NbZnGa$_{2}$ (I$\bar{4}$m2) by r²SCAN -> atomic volume 15.6 A^3/atom
CrRh2Te4 (C2/m) by r²SCAN -> phonon cut-off frequency ν$_{max}$ 213 cm⁻¹, first moment of the normalized phonon density of states 135 cm⁻¹, T$_{D}$ derived from the average phonon frequency 260 K, largest phonon DOS gap 8 cm⁻¹, energy of zero-point lattice vibrations 25.2 meV/atom, gravimetric heat capacity at constant volume (298 K) 0.219 J/g·K